[r2SCAN meta-GGA] AlRhF6 (11-20) (R-3, #148): E_ads of CO (this calculation's functional) = -2.62 eV